At the r2SCAN+D4 level, ZnInGaS4 (I-4) (on the lattice of ZnInGaSe4) shows a lowest optical phonon at the zone centre (negative if imaginary) of 91.75 cm⁻¹, a mean electronic relative permittivity of 5.334 and a long-wavelength refractive index (mean over directions) of 2.309.

At the r2SCAN level, SrCaNI (R3m) shows a lowest optical phonon at the zone centre (negative if imaginary) of 71.45 cm⁻¹, a mean lattice thermal conductivity at 300 K of 3.002 W/(m K), a lattice thermal conductivity across the c axis at 300 K of 3.465 W/(m K), a lattice thermal conductivity along the c axis at 300 K of 2.075 W/(m K) and a mean lattice thermal conductivity at 300 K with a single isotope of each element of 3.007 W/(m K).

According to HISS, CuAl2-type In2Cu (I4/mcm) (+1.5% shear strain between [001] and [100]) has a lowest optical phonon at the zone centre (negative if imaginary) of 69.70 cm⁻¹.

At the PBEsol level, Zn2HgAsI3 (Pm) shows a lowest optical phonon at the zone centre (negative if imaginary) of 22.56 cm⁻¹.

According to EAM (force field), CoPd3Pt3 (R3m) has a lowest optical phonon at the zone centre (negative if imaginary) of 35.38 cm⁻¹.

According to PBEsol, Ru2PtAl3 (Cmmm) (at 3 GPa) has a lowest optical phonon at the zone centre (negative if imaginary) of 114.6 cm⁻¹.

At the PBEsol level, CoGe2 (Cmce) (+1.8% shear strain between [001] and [100]) shows a lowest optical phonon at the zone centre (negative if imaginary) of 112.3 cm⁻¹.

At the HSEsol level, LuZr4 (I4/m) shows a lowest optical phonon at the zone centre (negative if imaginary) of 87.55 cm⁻¹.

According to r2SCAN, RuRh2Pt (I-4m2) (+1.5% uniaxial strain along [001], other dimensions held) has a lowest optical phonon at the zone centre (negative if imaginary) of 149.5 cm⁻¹.

At the PBEsol level, InGa2Sb3 (I-4m2) shows a lowest optical phonon at the zone centre (negative if imaginary) of 41.45 cm⁻¹, a mean lattice thermal conductivity at 300 K of 11.76 W/(m K), a lattice thermal conductivity across the c axis at 300 K of 12.74 W/(m K) and a mean lattice thermal conductivity at 300 K with a single isotope of each element of 11.88 W/(m K).

According to PBEsol, NiAgCu5 (I4mm) has a lowest optical phonon at the zone centre (negative if imaginary) of 76.74 cm⁻¹.

According to r2SCAN, GdB6 (Pm-3m) has a lowest optical phonon at the zone centre (negative if imaginary) of 130.9 cm⁻¹.

According to PET-OMAD-S (machine-learned potential), PbCd4Se5 (I-4) has a lowest optical phonon at the zone centre (negative if imaginary) of 31.86 cm⁻¹.

According to PBEsol, TiIr5 (Cmmm) has a lowest optical phonon at the zone centre (negative if imaginary) of 113.7 cm⁻¹.

At the SevenNet-l3i5 (machine-learned potential) level, Ba2MgIn3 (Cm) shows a lowest optical phonon at the zone centre (negative if imaginary) of 45.74 cm⁻¹.

At the GFN1-xTB (tight binding) level, ordered Si0.5Sn0.5 (P63mc) (-2% biaxial strain in the (0001) plane) shows a lowest optical phonon at the zone centre (negative if imaginary) of 21.64 cm⁻¹.

At the HSE06 level, In2S3 (C2/m) shows a lowest optical phonon at the zone centre (negative if imaginary) of 29.67 cm⁻¹.

At the PET-MAD-S 1.6 (machine-learned potential) level, Ba2Zn2SiSn (P-6m2) shows a lowest optical phonon at the zone centre (negative if imaginary) of 63.37 cm⁻¹.

At the rVV10 level, α-CO (at 1 GPa) shows a lowest optical phonon at the zone centre (negative if imaginary) of 45.53 cm⁻¹.

According to r2SCAN, Mg3Pb4S7 (R-3m) (+2.25% uniaxial strain along [0001], other dimensions held) has a lowest optical phonon at the zone centre (negative if imaginary) of 28.37 cm⁻¹.

At the PET-OMAD-S (machine-learned potential) level, BaAg2SiSe2Te2 (Fmm2) shows a lowest optical phonon at the zone centre (negative if imaginary) of -36.68 cm⁻¹.

According to r2SCAN, NaAgCdSnS4 (I-4) (on the lattice of NaAgZnSnS4) has a lowest optical phonon at the zone centre (negative if imaginary) of 26.81 cm⁻¹, a mean electronic relative permittivity of 5.330 and a long-wavelength refractive index (mean over directions) of 2.309.

According to HISS, ZrAl2 (P6/mmm) has a lowest optical phonon at the zone centre (negative if imaginary) of 157.5 cm⁻¹.

According to PET-OMat-S (machine-learned potential), BaSe3 (C2/m) has a lowest optical phonon at the zone centre (negative if imaginary) of 42.74 cm⁻¹.

At the HSE06+D3(BJ) level, MgVAsO2F8 (Cm) shows a lowest optical phonon at the zone centre (negative if imaginary) of 45.46 cm⁻¹.

According to HSE06, NbHfAl (Imma) has a lowest optical phonon at the zone centre (negative if imaginary) of -88.22 cm⁻¹.

At the r2SCAN level, Zr2Si (I4/mcm) (-1.6% biaxial strain in the (001) plane) shows a lowest optical phonon at the zone centre (negative if imaginary) of 139.8 cm⁻¹.

At the r2SCAN level, Sr3SbBr3 (Pm-3m) shows a lowest optical phonon at the zone centre (negative if imaginary) of 39.72 cm⁻¹.

According to PET-OMat-S (machine-learned potential), Hf2ZnN (R-3m) has a lowest optical phonon at the zone centre (negative if imaginary) of 106.2 cm⁻¹.

According to GFN1-xTB (tight binding), Ga3BP4 (P-4m2) has a lowest optical phonon at the zone centre (negative if imaginary) of 73.93 cm⁻¹.

According to r2SCAN, CoSn2 (I4/mcm) has a lowest optical phonon at the zone centre (negative if imaginary) of 98.90 cm⁻¹.

According to r2SCAN, NaZnIrH6 (F-43m) has a lowest optical phonon at the zone centre (negative if imaginary) of -217.6 cm⁻¹, a mean electronic relative permittivity of 4.999, a long-wavelength refractive index (mean over directions) of 2.236 and a birefringence (extraordinary less ordinary index) of 0.000.